Calculated properties

aluminum tetraoxycarbide (Cmc21), temperature: 300, mass of: Al, mass: 119.0
functional: Boltzmann equation in r2SCAN, with Al's mass set to 119
off-diagonal share of the phonon thermal conductivity at 300 K from r2SCAN Boltzmann transport with one atomic species assigned a different mass: 0.39 %
r2SCAN BTE 4ph share of heat-carrying phonon scattering at T = 300 K with mass substitution on one element: 2.5 %
phonon MFP at 50% κL accumulation at 300 K from the r2SCAN BTE with the atomic mass of one element modified: 225.9 nm
BTE-calculated LTC along the a axis at 300 K using r2SCAN with one element assigned a different mass: 41.43 W/m·K
κl,b (300 K, BTE, r2SCAN, mass substitution on one element): 25.64 W/m·K
phonon thermal conductivity in the c direction at 300 K from the BTE with r2SCAN force constants and one element assigned a different mass: 31.77 W/m·K

Zn3BeS4 (P-43m), temperature: 300, mass of: Be, mass: 65.4
functional: Boltzmann equation in r2SCAN, with Be's mass set to 65.4
off-diagonal share of the phonon thermal conductivity at 300 K from r2SCAN Boltzmann transport with one atomic species assigned a different mass: 1.00 %
r2SCAN BTE 4ph share of heat-carrying phonon scattering at T = 300 K with mass substitution on one element: 11.1 %
phonon MFP at 50% κL accumulation at 300 K from the r2SCAN BTE with the atomic mass of one element modified: 232.5 nm
BTE-calculated LTC along the a axis at 300 K using r2SCAN with one element assigned a different mass: 25.07 W/m·K
κl,b (300 K, BTE, r2SCAN, mass substitution on one element): 25.07 W/m·K
phonon thermal conductivity in the c direction at 300 K from the BTE with r2SCAN force constants and one element assigned a different mass: 25.07 W/m·K

CsNdCdTe3 (Cmcm), temperature: 300, mass of: Cd, mass: 65.4
functional: Boltzmann equation in r2SCAN+rVV10, with Cd's mass set to 65.4
off-diagonal share of the phonon thermal conductivity at 300 K from r2SCAN Boltzmann transport with one atomic species assigned a different mass: 8.26 %
r2SCAN BTE 4ph share of heat-carrying phonon scattering at T = 300 K with mass substitution on one element: 13.0 %
phonon MFP at 50% κL accumulation at 300 K from the r2SCAN BTE with the atomic mass of one element modified: 12.7 nm
BTE-calculated LTC along the a axis at 300 K using r2SCAN with one element assigned a different mass: 1.51 W/m·K
κl,b (300 K, BTE, r2SCAN, mass substitution on one element): 0.39 W/m·K
phonon thermal conductivity in the c direction at 300 K from the BTE with r2SCAN force constants and one element assigned a different mass: 0.91 W/m·K

CuAu-I ordered InGaAs2 (P-4m2), temperature: 300, mass of: As, mass: 200.0
functional: Boltzmann equation in r2SCAN+rVV10, with As's mass set to 200
off-diagonal share of the phonon thermal conductivity at 300 K from r2SCAN Boltzmann transport with one atomic species assigned a different mass: 0.15 %
r2SCAN BTE 4ph share of heat-carrying phonon scattering at T = 300 K with mass substitution on one element: 18.5 %
phonon MFP at 50% κL accumulation at 300 K from the r2SCAN BTE with the atomic mass of one element modified: 318.0 nm
BTE-calculated LTC along the a axis at 300 K using r2SCAN with one element assigned a different mass: 21.87 W/m·K
κl,b (300 K, BTE, r2SCAN, mass substitution on one element): 21.87 W/m·K
phonon thermal conductivity in the c direction at 300 K from the BTE with r2SCAN force constants and one element assigned a different mass: 18.82 W/m·K

Mg2TaN3 (Cmc21), temperature: 300, mass of: Ta, mass: 31.0
functional: Boltzmann equation in r2SCAN, with Ta's mass set to 31
off-diagonal share of the phonon thermal conductivity at 300 K from r2SCAN Boltzmann transport with one atomic species assigned a different mass: 0.69 %
r2SCAN BTE 4ph share of heat-carrying phonon scattering at T = 300 K with mass substitution on one element: 3.0 %
phonon MFP at 50% κL accumulation at 300 K from the r2SCAN BTE with the atomic mass of one element modified: 92.7 nm
BTE-calculated LTC along the a axis at 300 K using r2SCAN with one element assigned a different mass: 44.81 W/m·K
κl,b (300 K, BTE, r2SCAN, mass substitution on one element): 48.97 W/m·K
phonon thermal conductivity in the c direction at 300 K from the BTE with r2SCAN force constants and one element assigned a different mass: 59.12 W/m·K

BeSnSb2 (I-42d), temperature: 300, mass of: Be, mass: 24.3
functional: Boltzmann equation in r2SCAN+rVV10, with Be's mass set to 24.3
off-diagonal share of the phonon thermal conductivity at 300 K from r2SCAN Boltzmann transport with one atomic species assigned a different mass: 0.54 %
r2SCAN BTE 4ph share of heat-carrying phonon scattering at T = 300 K with mass substitution on one element: 9.8 %
phonon MFP at 50% κL accumulation at 300 K from the r2SCAN BTE with the atomic mass of one element modified: 285.8 nm
BTE-calculated LTC along the a axis at 300 K using r2SCAN with one element assigned a different mass: 19.12 W/m·K
κl,b (300 K, BTE, r2SCAN, mass substitution on one element): 19.12 W/m·K
phonon thermal conductivity in the c direction at 300 K from the BTE with r2SCAN force constants and one element assigned a different mass: 16.94 W/m·K

CdGeAsP (I212121), temperature: 300, mass of: Cd, mass: 200.6
functional: Boltzmann equation in r2SCAN, with Cd's mass set to 200.6
off-diagonal share of the phonon thermal conductivity at 300 K from r2SCAN Boltzmann transport with one atomic species assigned a different mass: 0.77 %
r2SCAN BTE 4ph share of heat-carrying phonon scattering at T = 300 K with mass substitution on one element: 13.7 %
phonon MFP at 50% κL accumulation at 300 K from the r2SCAN BTE with the atomic mass of one element modified: 270.2 nm
BTE-calculated LTC along the a axis at 300 K using r2SCAN with one element assigned a different mass: 6.49 W/m·K
κl,b (300 K, BTE, r2SCAN, mass substitution on one element): 6.63 W/m·K
phonon thermal conductivity in the c direction at 300 K from the BTE with r2SCAN force constants and one element assigned a different mass: 5.92 W/m·K